crystal & symmetry & method & shear modulus [GPa] & Young's modulus [GPa] \\
\hline
Cu$_2$RbI$_3$ & Cmcm, No. 63 & r2SCAN+rVV10 & 8 & 22 \\